Q: What does DFT-r2SCAN give for BiGaSr4 [C2/c]?
A: The normalized volume derivative of the magnetic moment, (V/M)(dM/dV) is 0.34 and the modulus of hydrostatic compression is 20.5 GPa.

Task: estimate the DFT-r2SCAN result for a neutral Zn vacancy in Mo3Zn2N [P4132] (Zn-rich).
Answer: formation energy E_f 1.46 eV

Task: estimate the r2SCAN+rVV10 result for ThK2GeTe4 [P2/m].
Answer: NN Ge–Te separation 3.05 Å, NN Th–Te separation 3.10 Å and NN K–Te separation 3.47 Å

Task: estimate the rVV10 result for TiNbSe2Te2 [P3m1].
Answer: atomic volume 25.3 Å^3/atom

Task: estimate the DFT-r2SCAN result for Ni12Sr2Ge7 [P-6].
Answer: density of states at the Fermi level 0.63 per eV per atom

Q: What does r2SCAN+U give for monoclinic Li2MnS2O8?
A: The rigidity modulus is 26.2 GPa, the Young's modulus of elasticity is 66.6 GPa, the Poisson's ratio is 0.27, the D_calc is 2.75 g/cc, the modulus of hydrostatic compression is 47.5 GPa and the AU is 0.37.

Task: estimate the DFT-r2SCAN result for Pd3Ca4Si [Pmm2].
Answer: second-order elastic constant C44 23.4 GPa, second-order elastic constant C55 25.4 GPa and second-order elastic constant C66 25.9 GPa

Task: estimate the DFT-r2SCAN result for yavapaiite-type SrGeP2O8 [C2/m] (under uniaxial strain of +1% in the [010] direction).
Answer: largest Ge–ligand distance in the first coordination shell 1.900 Å and mean transverse normal strain -0.363 %

Task: estimate the r2SCAN+rVV10 result for C5H4INO [P21/c].
Answer: Vzz at the O nucleus -15.9 ×10²¹ V/m², electric field gradient asymmetry η at the oxygen nucleus 0.01, absolute value of eQV_zz/h at the oxygen nucleus 9.85 MHz, position of the highest-frequency peak in the oxygen NQR spectrum 2.96 MHz, Vzz at the N nucleus -3.88 ×10²¹ V/m² and electric field gradient asymmetry η at the nitrogen nucleus 0.60

Q: What does vdW-DF2 give for B2 TlBr?
A: The stiffness matrix element C33 is 36.1 GPa, the stiffness matrix element C44 is 5.5 GPa and the stiffness matrix element C66 is 5.5 GPa.
Experiment gives it a C44 of 7.56 GPa (cubic, single crystal, 293 K).

Q: What does r2SCAN+rVV10 give for Fm-3m ScSe(100) on Immm Sr2PdO3(101)?
A: The minimum atom–atom distance between film and substrate is 1.88 Å and the dipole potential step across the interface is 1.51 eV.

Task: estimate the DFT-PBEsol result for ZnGaInO4 [R3m] (biaxial ε∥ = +0.5%, (10-10) plane).
Answer: conduction-band effective mass 0.18 m0
As measured, unstrained ZnGaInO4 (amorphous) has an electron mass of 0.34 m_e.

Task: estimate the DFT-PBEsol result for PbHgSe2 [P-4m2].
Answer: atomic volume 33.6 Å^3/atom

Task: estimate the r2SCAN+U result for In5Ce2Cl12 [C2/m].
Answer: maximum spin moment within an atomic sphere 0.99 Bohr magnetons

Task: estimate the DFT-r2SCAN result for a Cd_{Al} center (4-fold site) in Al2CaSiO6 [Cc] (1 out of 8).
Answer: substitution energy 8.50 eV

Q: What does r2SCAN+rVV10 give for Ag2BaGeSe2S2 [C2]?
A: The second-order elastic constant C46 is -4.2 GPa.